DFT results

NaBiSe2 (R-3m); r2SCAN+rVV10 shifted to the HSE06 gap; refractive index at 589 nm (E ⊥ c) 3.99; refractive index at 589 nm for light polarized along c 3.45
CsMnInF6 (Imma); r2SCAN+U shifted to the HSE06 gap; refractive index na at 589 nm 1.48; b-axis refractive index at 589 nm 1.47; refractive index at 589 nm for light polarized along c 1.48
Rb2Ag2ThTe4 (C2/m); r2SCAN+rVV10 shifted to the HSE06 gap; RI (λ = 589 nm, ⊥ ab plane) 2.87; refractive index na at 589 nm 3.14; b-axis refractive index at 589 nm 3.17
alpha-CsHF2 (I4/mcm); r2SCAN shifted to the HSE06 gap; refractive index at 589 nm (E ⊥ c) 1.46; refractive index at 589 nm for light polarized along c 1.45
NaCu2NbS4 (Ama2); r2SCAN shifted to the HSE06 gap; refractive index na at 589 nm 2.45; b-axis refractive index at 589 nm 2.46; refractive index at 589 nm for light polarized along c 2.61
ordered Rb0.5K1.5CdPb (Pm); r2SCAN shifted to the HSE06 gap; 589 nm refractive index for polarization 51° off the c-axis 3.38; b-axis refractive index at 589 nm 3.52; refractive index at 589 nm in a direction 36° from the a axis 2.17
RbAuNpSe3 (Cmcm); r2SCAN+rVV10 shifted to the HSE06 gap; refractive index na at 589 nm 2.74; b-axis refractive index at 589 nm 2.57; refractive index at 589 nm for light polarized along c 3.42
Gd(SH)2Cl (P2_1/m); r2SCAN+rVV10 shifted to the HSE06 gap; RI at 589 nm (almost normal to the bc plane) 2.18; 589 nm refractive index for polarization 7° off the c-axis 2.19; b-axis refractive index at 589 nm 2.20
Ba2CrO4 (Pnma); r2SCAN+U shifted to the HSE06 gap; refractive index na at 589 nm 2.04; b-axis refractive index at 589 nm 1.98; refractive index at 589 nm for light polarized along c 1.95
AgPuS2 (P2_1/m); r2SCAN shifted to the HSE06 gap; RI at 589 nm (almost normal to the bc plane) 2.40; 589 nm refractive index for polarization 9° off the c-axis 2.63; b-axis refractive index at 589 nm 2.71
BaZnSi3O8 (P-1); r2SCAN shifted to the HSE06 gap; refractive index at 589 nm in a direction 39° from the a axis 1.59; 589 nm refractive index for polarization 53° off the c-axis 1.61; refractive index for 589 nm light polarised at an angle of 15° to the b-axis 1.61
Na2PbBr4 (Cmmm); r2SCAN+rVV10 shifted to the HSE06 gap; refractive index na at 589 nm 2.00; b-axis refractive index at 589 nm 2.00; refractive index at 589 nm for light polarized along c 2.02